First-principles data

InAlAs$_2$ (P$\bar{3}$m1) by GGA-PBEsol -> unit cell volume (4 atoms) 82.12 Å³
PdSn$_4$ (Ccce) by PET-OMat-S (machine-learned potential) -> unit cell volume 498.0 Å³, number of formula units Z 4
CuGaSi$_2$P$_4$ (I$\bar{4}$2m) by HSE06+D3 -> unit cell volume 285.1 Å³, number of formula units Z 2, volume per atom 17.82 Å³
BeAsP (Pna2$_1$) by HSE -> unit cell volume 213.6 Å³, number of formula units Z 4